Calculated properties

HfZr2Pd4As4 [P1], neutral Pd vacancy (site 1 of 4), 33-atom cell / DFT-r2SCAN / density of states within about 0.4 eV of the Fermi level 0.223 states/eV per atom
CmZnPO [R-3m, rhombohedral] / DFT-r2SCAN / energy above hull 0.0 meV/atom / cohesive energy 4.83 eV/atom / density 8.62 g/cm³ / net moment 0.00 μB per formula unit / formation energy with spin-orbit coupling -1.950 eV/atom
Sc4HfTiIn6 [I4/mmm, tetragonal] / PBEsol+DMFT / largest lasting moment of a d shell in the paramagnet 0.495 μB / largest instantaneous moment of a d shell 1.683 μB / mass enhancement of the quasiparticles 1.081
oxovanadium(V) phosphate [P4/n, tetragonal] / r2SCAN+rVV10 / distance to the next valence band 0.00 eV
CrMo4 [R-3m, rhombohedral] / WC / density of states within about 0.2 eV of the Fermi level 0.686 states/eV per atom
Y(OH)2I [P21/m, monoclinic] / r2SCAN+rVV10 / elastic constant (C11) 96.6 GPa / elastic constant (C12) 34.3 GPa / elastic constant (C13) 24.7 GPa / elastic constant (C22) 129 GPa / elastic constant (C23) 25.0 GPa / elastic constant (C33) 39.1 GPa
Sc3Mg3Pt2Au [P-62m, hexagonal] / DFT-r2SCAN / quadrupole coupling size (Mg) 2.22 MHz / highest NQR line (Mg) 0.654 MHz
Ge2Te [Cmcm, orthorhombic] / r2SCAN+D4 / bulk modulus 33 GPa
Ca4Al2Si2O11 [C2, monoclinic], self-trapped hole polaron / DFT-r2SCAN / trapping energy 0.83 eV / level above valence band 2.03 eV / distortion energy 1.20 eV
Y2Sc3Sn2 [C2/m, monoclinic] / DFT-r2SCAN / resistivity times mean free path along worst axis 179 ×10⁻¹⁶ Ω m²
magnesium chromate(VI) [C2/m, monoclinic], valence-band holes / HSE06+SOC (remark: The holes are so heavy that they may hop rather than move in bands, which the calculation assumes) / Seebeck coefficient at 900 K (doping 1e+18 per cm³) 831 μV/K / Seebeck coefficient at 900 K (doping 1e+19 per cm³) 633 μV/K / Seebeck coefficient at 900 K (doping 1e+20 per cm³) 434 μV/K / Seebeck coefficient at 900 K (doping 1e+21 per cm³) 235 μV/K
HfNi2Te3(001) slab [C2/m, monoclinic], 21.3 Å film / DFT-PBEsol / density of states within about 0.2 eV of the Fermi level 0.811 states/eV per atom
FeCoAl2 [P4/mmm, tetragonal] / DFT-r2SCAN / bulk modulus 126 GPa
La3InTe2 [Immm] / DFT-r2SCAN / volume 34.9 Å³ per atom
Ti5Ru6Bi2 [I4/mmm, tetragonal] / DFT-r2SCAN / shear modulus 51 GPa / Young's modulus 128 GPa
GaPSe3S [P1, triclinic] / DFT-r2SCAN (remark: signs depend on the cell's orientation) / second-harmonic coefficient (d16) -4.28 pm/V / second-harmonic coefficient (d23) 3.88 pm/V / second-harmonic coefficient (d12) 3.75 pm/V / second-harmonic coefficient (d33) -0.98 pm/V